Calculated properties

At the r2SCAN level, ordered Ga0.5Al0.5N (#33) shows a volume of the conventional unit cell of 174.4 Å³ and a number of atoms in the cell of 16.
At the r2SCAN level, Cu2CdPbS4 (#121) shows a unit cell volume (16 atoms) of 353.1 Å³.